1. Ta2NbPd in P4/mmm, tetragonal: r²SCAN (remark: metallic, and in good metals electrons carry most of the heat) B/G 3.46, longitudinal sound velocity 4.56 km s⁻¹, shear wave velocity 2.08 km s⁻¹, average sound velocity 2.35 km s⁻¹, Debye temperature 271 K, κ_min 0.73 W/m·K